Crystal; Space group; Method; Result
C10H16CoO10; P-1; r2SCAN+U+rVV10; "n(Co 3d) per atom summed over filled states 7.2; occupied Co 3d band center relative to the valence band maximum -2.69 eV; n(H 1s) per atom summed over filled states 0.5; occupied H 1s band center relative to the valence band maximum -7.00 eV; n(C 2p) per atom summed over filled states 2.5; occupied C 2p band center relative to the valence band maximum -5.72 eV"
triclinic Pb₂Mn₂CrO₉; P1̄; r2SCAN+U; "n(Cr 3d) per atom summed over filled states 3.9; occupied Cr 3d band center relative to the valence band maximum -4.48 eV; n(O 2p) per atom summed over filled states 4.8; occupied O 2p band center relative to the valence band maximum -3.08 eV"
orthorhombic YZn₃Ga₂; Immm; r²SCAN; "n(Ga 4p) per atom summed over filled states 3.1; mean energy of the filled gallium 4p states measured from the Fermi level -3.27 eV"
orthorhombic TiFe₅; Cmmm; r²SCAN; "n(Ti 3d) per atom summed over filled states 3.0; mean energy of the filled titanium 3d states measured from the Fermi level -2.12 eV; n(Fe 3d) per atom summed over filled states 6.8; mean energy of the filled iron 3d states measured from the Fermi level -2.28 eV"
alpha-Hg₂Te₂O₇; -; r²SCAN; "n(O 2p) per atom summed over filled states 5.1; occupied O 2p band center relative to the valence band maximum -2.79 eV"
monoclinic CH₆N₈O₅; P2₁/m; r2SCAN+rVV10; "n(C 2p) per atom summed over filled states 1.7; occupied C 2p band center relative to the valence band maximum -5.88 eV; n(H 1s) per atom summed over filled states 0.4; occupied H 1s band center relative to the valence band maximum -6.79 eV; n(O 2p) per atom summed over filled states 4.5; occupied O 2p band center relative to the valence band maximum -2.69 eV"
LaAgSb2; P4/nmm; r2SCAN+rVV10; "n(Sb 5s) per atom summed over filled states 1.6; mean energy of the filled antimony 5s states measured from the Fermi level -9.13 eV; n(Sb 5p) per atom summed over filled states 3.6; mean energy of the filled antimony 5p states measured from the Fermi level -2.44 eV"
PtAu2Zn2; Cmmm; r²SCAN; "n(Pt 5d) per atom summed over filled states 9.3; mean energy of the filled platinum 5d states measured from the Fermi level -3.53 eV; n(Au 5d) per atom summed over filled states 9.8; mean energy of the filled gold 5d states measured from the Fermi level -4.70 eV; n(Zn 3d) per atom summed over filled states 10; mean energy of the filled zinc 3d states measured from the Fermi level -7.67 eV"
trigonal Cs₃Zn₂PaO₆; P3̄m1; r²SCAN; "n(Pa 5f) per atom summed over filled states 1.5; occupied Pa 5f band center relative to the valence band maximum -1.62 eV; n(O 2p) per atom summed over filled states 5.0; occupied O 2p band center relative to the valence band maximum -1.83 eV"
hexagonal Zr₃NiIrPdAl₃; P6̄; r²SCAN; "n(Pd 4d) per atom summed over filled states 9.2; mean energy of the filled palladium 4d states measured from the Fermi level -3.88 eV; n(Al 3p) per atom summed over filled states 2.4; mean energy of the filled aluminum 3p states measured from the Fermi level -2.94 eV"
orthorhombic BaSr₄Zn₂; Cmmm; r²SCAN; "n(Ba 5p) per atom summed over filled states 6.0; mean energy of the filled barium 5p states measured from the Fermi level -14.56 eV; n(Zn 3d) per atom summed over filled states 10; mean energy of the filled zinc 3d states measured from the Fermi level -7.04 eV"
orthorhombic LaAuZn₂; Cmcm; r²SCAN; "n(Zn 3d) per atom summed over filled states 10; mean energy of the filled zinc 3d states measured from the Fermi level -7.42 eV"
tetragonal CuMg₃₀AlO₃₂; P4/mmm; r²SCAN; "n(Cu 3d) per atom summed over filled states 9.9; occupied Cu 3d band center relative to the valence band maximum -0.70 eV; n(Al 3p) per atom summed over filled states 0.7; occupied Al 3p band center relative to the valence band maximum -7.37 eV; n(O 2p) per atom summed over filled states 5.5; occupied O 2p band center relative to the valence band maximum -5.52 eV"
MgZr3Ni8; R3m; r²SCAN; "n(Zr 4d) per atom summed over filled states 3.2; mean energy of the filled zirconium 4d states measured from the Fermi level -2.72 eV; n(Ni 3d) per atom summed over filled states 8.8; mean energy of the filled nickel 3d states measured from the Fermi level -2.22 eV"
rhombohedral ScAu₄ZnAl₂; R3̄m; r²SCAN; "n(Al 3p) per atom summed over filled states 2.7; mean energy of the filled aluminum 3p states measured from the Fermi level -4.03 eV"
PdAg3Au8; P-1; r²SCAN; "n(Pd 4d) per atom summed over filled states 9.5; mean energy of the filled palladium 4d states measured from the Fermi level -2.17 eV; n(Ag 4d) per atom summed over filled states 9.9; mean energy of the filled silver 4d states measured from the Fermi level -4.57 eV; n(Au 5d) per atom summed over filled states 9.8; mean energy of the filled gold 5d states measured from the Fermi level -4.25 eV"